half-Heusler CoTiSb / hybrid DFT (HSE06) / theoretical smallest valence-to-conduction band separation at the same k-point 2.40 eV
Heusler GaNi2Zr (space group Fm-3m) / DFT (r2SCAN) / mean density of states in a window of roughly ±0.2 eV centred on E_F 0.761 states/eV per atom / Fermi velocity averaged over the Fermi surface 3.416 10⁵ m/s
shandite Sn2Rh3S2 / DFT (r2SCAN) / max. atomic moment 0.15 Bohr magnetons / μ_0M 0.05 T / absolute DOS spin polarization at E_F 5 % / energy of the lowest non-ferromagnetic order relative to the ferromagnetic state 3 meV per magnetic atom
ZnRb3P2H (space group Cm) / DFT (r2SCAN) / heat of formation -0.4 eV per atom
Co2Ni2MgO5 (space group R-3m) / r2SCAN+U / volume per atom 9 Å³ per atom
K2Te (space group Fm-3m) / HSE06@PBE / theoretical E_g^dir 2.988 eV
TiNb2O3 (space group P4/mmm) / DFT (r2SCAN) / ρ 6.47 g/cm3 / ΔE vs. competing phases 20 meV per atom / cohesion energy 6.75 eV per atom / DOS at the Fermi level 0.20 per eV per atom
Ag2SeO4 (space group P31m) / rev-vdW-DF2 / ρ 3.86 g/cm3 / ΔE vs. competing phases 174 meV per atom
CuCs5I4 (space group P4/m) / r2SCAN+rVV10 / heat of formation -1.3 eV per atom
ZnCu2Li (space group Fm-3m) / DFT (PBEsol) / net magnetic moment μ 0.0 Bohr magnetons per atom
VLuO3 (space group Fddd) / r2SCAN+U / ρ 7.25 g/cm3 / ΔE vs. competing phases 96 meV per atom
NbTaN (space group P4/nmm) / WC / mean density of states in a window of roughly ±0.2 eV centred on E_F 0.545 states/eV per atom
beta-Sn (space group I4_1/amd), +2% (001) biaxial strain / DFT (PBEsol) / ab-plane ρ × λ 7.721 10⁻¹⁶ Ω m² / out-of-plane (c-axis) ρλ product 9.372 10⁻¹⁶ Ω m² / strain energy E_s 7.304 meV per atom / average in-plane normal stress (+ tensile, − compressive) 2.099 GPa
MoHf2Li10N8 (space group P2_1/m) / hybrid DFT (HSE06) / volume per atom 10 Å³ per atom
TaLuCS (space group R3m) / DFT (PBE) / theoretical electronic band gap 0.0 eV
AlTe6I3 (space group R-3c) / r2SCAN+D4 / net magnetic moment μ 0.0 Bohr magnetons per atom